Computed values

crystal, symmetry, functional, result
Sr2UCu2S5, C2/m, MVS, total magnetic moment 2.0 μB per formula unit
AgGeSiP3, Cc, r²SCAN, M_tot per f.u. 0.00 μ_B
OsS2Br6, C2/c, r²SCAN+rVV10, total magnetic moment 0.00 μB/formula unit
NaCo4F10, C2/c, r²SCAN+U, total spin moment 7.00 μB per formula unit